Calculated properties

Lu$_{2}$C$_{3}$N$_{6}$ (R32) / PET-MAD-S 1.6 (machine-learned potential) / volume of the conventional unit cell (hexagonal axes) 504.4 Å³ / number of atoms in the cell 33
InSnSb (R3m) / r²SCAN / volume of the conventional unit cell (hexagonal axes) 536.9 Å³ / number of formula units Z 6 / volume per atom 29.83 Å³
Ga2S3 (Imm2) / GGA-PBEsol / volume of the conventional unit cell (Z = 2) 212.9 Å³
Pd$_{3}$Sn (Fm$\bar{3}$m) / r²SCAN / volume of the conventional unit cell (16 atoms) 258.3 Å³
TiCoGe (Pnma) / HSE / volume of the conventional unit cell 161.1 Å³ / number of formula units Z 4 / volume per atom 13.42 Å³
Sn$_{5}$CuO$_{6}$ (Pm) / PBE+D3(BJ) / volume of the conventional unit cell 206.3 Å³ / number of formula units Z 1
TiTaW$_{2}$ (F$\bar{4}$3m) / r²SCAN+SOC / volume of the conventional unit cell (Z = 4) 261.7 Å³
Ca3Zn2CdS3Se3 (Cm) / MACE-MPA-0 (machine-learned potential) / volume of the conventional unit cell (24 atoms) 650.4 Å³
ZrPtGa (P$\bar{6}$2m) / r²SCAN / volume of the conventional unit cell 158.3 Å³ / number of atoms in the cell 9 / volume per atom 17.59 Å³
CsLi$_{11}$TaSb$_{3}$S$_{16}$ (P$\bar{1}$) / r²SCAN+rVV10 / volume of the conventional unit cell (64 atoms) 1501 Å³
Y$_{2}$Sc$_{2}$ZrP$_{3}$ (P2$_{1}$/m) / r²SCAN+rVV10 / volume of the conventional unit cell (Z = 4) 668.5 Å³
Li$_{2}$Ti$_{3}$ReSi$_{3}$ (Amm2) / r²SCAN / volume of the conventional unit cell 258.7 Å³ / number of formula units Z 2
Ba$_{2}$(O$_{2}$)F$_{2}$ (C2/m) / r²SCAN / volume of the conventional unit cell 433.4 Å³ / number of atoms in the cell 24
LaRu$_{2}$Zn$_{2}$ (P4/nmm) / r²SCAN / volume of the conventional unit cell 182.5 Å³ / number of formula units Z 2
NbReSe$_{4}$ (Cm) / r²SCAN+rVV10 / volume of the conventional unit cell 257.5 Å³ / number of formula units Z 2 / volume per atom 21.46 Å³
Zr$_{2}$PdSb$_{3}$ (P$\bar{4}$m2) / optB88-vdW / volume of the conventional unit cell 136.8 Å³ / number of formula units Z 1